| Compound | Space group | Theory | Result |
|---|---|---|---|
| GeSi2O6 | C2 | rigid-ion Morse (force field) | volume of the conventional unit cell (Z = 2) 247.4 Å³ |
| Hf2Se3 | Cc | r²SCAN | volume of the conventional unit cell (40 atoms) 903.6 Å³ |
| SrMn2N3 | Cmcm | PET-OMat-S (machine-learned potential) | volume of the conventional unit cell 335.5 Å³; number of formula units Z 4 |
| CuAl2Se4 | I-42m | r²SCAN | volume of the conventional unit cell 327.2 Å³; number of atoms in the cell 14 |
| SrMgAg2Zn2 | P-3m1 | PET-OMat-S (machine-learned potential) | volume of the conventional unit cell (Z = 1) 133.6 Å³ |
| octalithium plumbate | R-3 | MACE-MPA-0 (machine-learned potential) | volume of the conventional unit cell (hexagonal axes) 431.7 Å³; number of formula units Z 3 |
| HgIn4P4Se | R3m | HISS | volume of the conventional unit cell (hexagonal axes) 774.2 Å³; number of atoms in the cell 30 |
| LaYP2 | P4/mmm | r²SCAN | volume of the conventional unit cell (Z = 1) 102.0 Å³ |
| Ba2UTiS6 | C2/m | r²SCAN+rVV10 | volume of the conventional unit cell 494.6 Å³; number of formula units Z 2; volume per atom 24.73 Å³ |
| SmTiO2N | P21 | r²SCAN | volume of the conventional unit cell 235.6 Å³; number of formula units Z 4; volume per atom 11.78 Å³ |
| Lu3ZrRu4 | C2/m | GGA-PBEsol | volume of the conventional unit cell 558.7 Å³; number of formula units Z 4 |
| terbium titanate | C2/m | B3LYP | volume of the conventional unit cell 335.5 Å³; number of atoms in the cell 22; volume per atom 15.25 Å³ |
| Ba2In3GaO8 | R-3m | MACE-MPA-0 (machine-learned potential) | volume of the conventional unit cell (hexagonal axes) 679.2 Å³; number of formula units Z 3 |
| CdGeSe2 | P4/mmm | SCAN+rVV10 | volume of the conventional unit cell (4 atoms) 89.04 Å³ |
| thallium bismuth sulfide | R-3m | HSE | volume of the conventional unit cell (hexagonal axes, 12 atoms) 327.5 Å³ |
| Ag2Zn3 | P-3m1 | GGA-PBEsol | volume of the conventional unit cell (5 atoms) 84.49 Å³ |